First-principles data

formula & symmetry & theory & unit cell volume (Z = 8) [Å³] & volume per atom [Å³] \\
\hline
ScAl$_{2}$ & I4$_{1}$/amd, No. 141 & LDA & 413.5 & 17.23 \\